First-principles data

O-Ti glass (33.3 at.% Ti, balance O), Os replacing Ti, average over sites / HSE06 (remark: this method missed its lab check; a learned potential made the glass) / vertical level position in the gap measured from E<sub>V</sub>, charge change -2 to -1 2.68 eV / E<sub>CBM</sub> − ε<sub>vert</sub>(-2→-1) 1.56 eV
(11-21) HP-LaPdSn surface, terminated by 2 Pd, with 2 La beneath / r2SCAN / WF 3.2 eV
orthorhombic Cr<sub>2</sub>Rh<sub>3</sub>Ir<sub>3</sub> in Pmmm, no. 47 / r2SCAN / Cr 3d partial density of states at the Fermi level per eV per Cr atom 0.88 / Rh 4d partial density of states at the Fermi level per eV per Rh atom 0.73 / Ir 5d partial density of states at the Fermi level per eV per Ir atom 0.75
BaNiNpS3 in Cmcm / r2SCAN / hole effective mass along [100] 1.7 m0 / m*<sub>h</sub>,b 6.0 m0 / effective mass of holes in the c direction 7.7 m0
Ruddlesden–Popper Ba<sub>3</sub>Hf<sub>2</sub>S<sub>7</sub> in I4/mmm, no. 139 / r2SCAN+rVV10 (remark: without LO-TO splitting) / highest phonon wavenumber at q = 0 (without LO–TO splitting) 387 cm⁻¹
monoclinic MgFeF<sub>4</sub> in C2/c, no. 15 / r2SCAN+U / convex hull distance ΔE<sub>hull</sub> 53 meV atom⁻¹ / volumetric mass density 3.86 g/cc
monoclinic RbTlSb in C2/m, no. 12 / r2SCAN+rVV10 / DOS(E<sub>F</sub>) (with SOC) 0.18 per eV per atom
trigonal MgHg<sub>2</sub>Zn<sub>3</sub>S<sub>6</sub> in P3m1, no. 156 / PET-OMAD-S+D3(BJ) (machine-learned potential) / wavenumber of the lowest-lying optical phonon at the Brillouin zone centre (negative if imaginary) 19.05 cm⁻¹ / lattice thermal conductivity (κ<sub>xx</sub> + κ<sub>yy</sub> + κ<sub>zz</sub>)/3 at 300 K 1.821 W/(m K) / phonon thermal conductivity κ<sub>ph</sub> in the plane normal to c at 300 K 2.529 W/(m K) / c-axis phonon thermal conductivity κ<sub>ph</sub> at T = 300 K 0.407 W/(m K) / lattice thermal conductivity (κ<sub>xx</sub> + κ<sub>yy</sub> + κ<sub>zz</sub>)/3 at 300 K with one isotope per element 1.876 W/(m K)
Sn(110) on top of hexagonal MoS<sub>2</sub>(0001) / r2SCAN+rVV10 with HSE06 band edges (remark: this method failed a lab check: a barrier's change between two metals on one substrate) / Schottky barrier height for electrons 0.63 eV / Schottky barrier height for holes 0.81 eV
trigonal SrZr(PO<sub>4</sub>)<sub>2</sub> in P-3m1, no. 164 / r2SCAN / convex hull distance ΔE<sub>hull</sub> 30 meV atom⁻¹ / cohesive energy per atom 6.12 eV/atom / volumetric mass density 3.63 g/cc
orthorhombic NbPdSe<sub>5</sub> in Cmcm, no. 63 / r2SCAN+rVV10 / ρ × λ (worst axis) 612 ×10⁻¹⁶ Ω m²
rhombohedral MgTi<sub>3</sub>Ir<sub>4</sub> in R-3m, no. 166 / SevenNet-0 (machine-learned potential) (remark: doubtful: the cell is unstable against strain in DFT) / isotropic shear modulus μ (Hill approximation) 34.15 GPa / polycrystalline Young's modulus (Hill) 96.00 GPa / elastic stiffness c11 259.8 GPa / elastic stiffness c12 166.4 GPa / elastic stiffness c13 125.8 GPa / elastic stiffness c33 199.5 GPa